First-principles data

Cs2LiYbI6 in Fm-3m
functional: r²SCAN+rVV10
density of states at the Fermi energy including spin-orbit interaction: 0.74 per eV per atom